DFT results

CaRuB₄ (#65)
functional: DFT-r2SCAN
distance to the convex hull: 31 meV atom⁻¹
cohesion energy: 5.96 eV/atom
density of states at the Fermi level: 0.30 per eV per atom
bare electronic specific heat coefficient γ: 4.20 mJ/(mol K²)
ρ: 5.04 g/cm3